Calculated properties

According to a fit to the RPA's screening (on r²SCAN's bands), rhombohedral SnInTe (space group R-3m) has an inverse range of the dielectric screening of 1.08 Å⁻¹.